First-principles data

compound; space group; method; result
TaVIr2Ge2; P-4m2; r2SCAN meta-GGA; "unit cell volume 102.4 Å³; number of atoms in the cell 6; volume per atom 17.07 Å³"
BN; F-43m; r2SCAN meta-GGA; "unit cell volume (8 atoms) 47.04 Å³; volume per atom 5.879 Å³"
SnGeSi2O8; Pm; SevenNet-0 (machine-learned potential); "cell volume V 114.4 Å³; number of formula units Z 1; volume per atom 9.534 Å³"
RbAu3S2; P-3m1; PBEsol+D3(BJ); unit cell volume (6 atoms) 144.3 Å³